DFT results

r²SCAN gives LaNiHf2N4 in Cmcm a Ni magnetic moment of 0.71 μB.

r²SCAN predicts that LuNiO3 in Imma has a Ni magnetic moment of 0.95 μB. Experiment gives LuNiO3 (monoclinic P21/n, P21/c) an ordered moment of 0.7 μB (for Ni, smaller-moment Ni site, charge-ordered).

r²SCAN gives Ca2Ni17 in R-3m a Ca magnetic moment of -0.07 μB.

r²SCAN+U predicts that BiCo2O6 in P-31m has a Co magnetic moment of 0.18 μB and an O magnetic moment of 0.10 μB.

r²SCAN predicts that BaEuCu2S2F2 in P4mm has a Eu magnetic moment of 6.72 μB.

r²SCAN predicts that ScFe5Ga7 in Imm2 has a Sc magnetic moment of -0.15 μB.

r²SCAN predicts that PdTaF6 in I4/mmm has a Pd magnetic moment of 0.81 μB.

r²SCAN gives Zr3Mn2In3 in P-62m a Zr magnetic moment of -0.48 μB and a Mn magnetic moment of 3.33 μB.

r²SCAN+U predicts that Na2NpMoO6 in P21/c has a Np magnetic moment of 1.32 μB and a Mo magnetic moment of 0.99 μB.

r²SCAN predicts that Y4MnGa12 in Im-3m has an Y magnetic moment of -0.03 μB and a Mn magnetic moment of 2.95 μB.

r²SCAN+U predicts that SrMnO4 in P21/c has a Mn magnetic moment of 0.85 μB.

r²SCAN gives FeCo6Ga in P-6m2 a Fe magnetic moment of 2.95 μB and a Ga magnetic moment of -0.07 μB.